Simulation summary

| Formula | Space group | Functional | Splitting of the top two valence bands [eV] |
|---|---|---|---|
| Na3OCl | Pm-3m | r2SCAN | 0.00 |
| Cs3K2InCl6 | C2/m | r2SCAN+rVV10 | 1.62 |
| monoclinic Dy₂ErO₆Rb₃ | C2/m | r2SCAN | 0.00 |
| orthorhombic Pa₂Pb₂S₇ | Imm2 | r2SCAN | 0.18 |
| trigonal Br₃Cl₄Nb₃S | P3m1 | r2SCAN+rVV10 | 0.00 |
| orthorhombic FO₂Rb₅ | Cmcm | r2SCAN+rVV10 | 0.00 |
| monoclinic F₈GeSr₂ | C2/m | r2SCAN | 0.07 |
| orthorhombic BeBrCl | Ima2 | r2SCAN+rVV10 | 0.06 |
| monoclinic Ca₂PSbZn | P2₁/m | r2SCAN+rVV10 | 0.63 |
| orthorhombic Ac₂HInS₅ | Cmc2₁ | r2SCAN | 0.11 |
| fergusonite thulium orthoniobate | - | r2SCAN | 0.11 |
| rhombohedral In₂Mg₃Se₆ | R3 | r2SCAN+rVV10 | 0.29 |